Calculated properties

With PET-OMat-S (machine-learned potential), we obtain for Mn2Pt3 in I4/mmm (remark: not the ground state) a lowest zone-center optical phonon frequency (negative if imaginary) of 65.17 1/cm. Calculations on C9H19ClN2O2S2Si in Pc, monoclinic with r²SCAN+rVV10 shifted to the HSE06 gap yield a refractive index at 26° from [001] at a wavelength of 589 nm of 1.64, a RI at 589 nm (vibration direction 12° from a) of 1.74 and a refractive index n_b at 589 nm of 1.74. With r²SCAN with HSE06 band edges, we obtain for interstitial Cl (Cl_i) in Suzuki-type Na6CdCl8 an E(1+/0) - E_VBM of 1.73 eV, an E_CBM - E(1+/0) of 3.87 eV, an E(0/1-) - E_VBM of 2.49 eV and an E_CBM - E(0/1-) of 3.11 eV. Calculations on CuIn3As2Se2 in P-4m2, tetragonal with r²SCAN+rVV10 yield a main component V_zz of the EFG tensor at Cu of 0.40 ×10²¹ V/m², an electric field gradient asymmetry η at the copper nucleus of 0.00, a Cu quadrupolar coupling constant C_Q (absolute value) of 2.10 MHz, a Cu NQR frequency ν_NQR (highest line) of 1.05 MHz, a main component V_zz of the EFG tensor at As of 1.44 ×10²¹ V/m² and an electric field gradient asymmetry η at the arsenic nucleus of 0.20.